DFT results

SrRuP (P4/nmm); HSE; volume: 24.3 Å³ per atom
AuTa (P4/nmm, no. 129); TM; volume: 17.3 Å³ per atom
EuHO4P (P21/c, no. 14); r²SCAN; volume: 12.1 Å³ per atom
Al3MnPd2Ti3 (P-62m, no. 189); r²SCAN; volume: 15.0 Å³ per atom
Cs2RbCmF6 (Fm-3m); r²SCAN; volume: 23.8 Å³ per atom
CoFe2Mn2 (Cm, no. 8); GGA-PBEsol; volume: 10.4 Å³ per atom
BeHg3S2Se2 (Fmm2); optPBE-vdW; volume: 25.2 Å³ per atom
Bi2Se4Sr (R-3m, no. 166); rev-vdW-DF2; volume: 29.5 Å³ per atom
K2O8V2Zr (P-3m1, no. 164), no spin; r2SCAN+U; volume: 18.8 Å³ per atom
AgSiY (P63/mmc, no. 194); PET-OMat-S (machine-learned potential); volume: 20.7 Å³ per atom
Sc3Zr2S8 (C2/m); r²SCAN; volume: 21.7 Å³ per atom
S5TeZr3 (P3m1, no. 156), +1.5% uniaxial strain along [11-20]; r2SCAN+D3(BJ); volume: 24.2 Å³ per atom
C4MoTi2V (R3m, no. 160); BEEF-vdW; volume: 9.9 Å³ per atom
ScHSSe (Cmc21), +3% biaxial strain in the (010) plane; rev-vdW-DF2; volume: 22.1 Å³ per atom
AgAu3La3 (Imm2, no. 44); r²SCAN; volume: 26.9 Å³ per atom
Cu4Ag4Al (Cm); HSE12; volume: 14.9 Å³ per atom